Calculated properties

1. La2AsTe in P4/mmm: r2SCAN volume of the conventional unit cell (4 atoms) 127.8 Å³
2. BaZnSe2 in P3m1: PET-MAD-S 1.6 (machine-learned potential) unit cell volume (Z = 1) 135.3 Å³
3. ordered MoS0.5Se1.5 in Pmn2_1: r2SCAN+D3(BJ) cell volume 237.8 Å³, number of atoms in the cell 12
4. HoRhCuSi2 in I-4m2: r2SCAN unit cell volume (10 atoms) 158.1 Å³
5. K2Pd3As in R-3m: r2SCAN unit cell volume (hexagonal axes) 354.6 Å³, number of formula units Z 3
6. Pd8Cu7In3 in Cmmm: vdW-DF-cx cell volume V (36 atoms) 514.1 Å³
7. Sn3Si2C in Cm: r2SCAN unit-cell volume (12 atoms) 258.6 Å³
8. La18Co28In3 in I4/mmm: r2SCAN conventional cell volume 2011 Å³, number of formula units Z 2, volume per atom 20.52 Å³
9. AlInO3 in R-3: r2SCAN volume of the conventional unit cell (hexagonal axes, 30 atoms) 315.8 Å³, volume per atom 10.53 Å³
10. AgCuIn2S4 in Fmm2: MACE-MPA-0 (machine-learned potential) unit cell volume (32 atoms) 753.3 Å³
11. Au2Ga2P2SbAs in P2: N12 volume of the conventional unit cell 180.7 Å³, number of formula units Z 1, volume per atom 22.59 Å³
12. ordered LaP0.25As0.25Sb0.5 in P2/m: PET-OMAD-S (machine-learned potential) volume of the unit cell 247.1 Å³, number of atoms in the cell 8, volume per atom 30.89 Å³
13. Rb2Sn(OH)6 in R-3: r2SCAN+rVV10 cell volume V (hexagonal axes) 496.8 Å³, number of formula units Z 3, volume per atom 11.04 Å³
14. Ti7Pd9Sb9 in C2: r2SCAN volume of the conventional unit cell (50 atoms) 977.0 Å³, volume per atom 19.54 Å³
15. RhPt2Zn in R-3m: MACE-MPA-0 (machine-learned potential) cell volume (hexagonal axes, Z = 3) 177.3 Å³
16. CTiO4 in F-43m: PBE unit cell volume (Z = 4) 400.3 Å³, volume per atom 16.68 Å³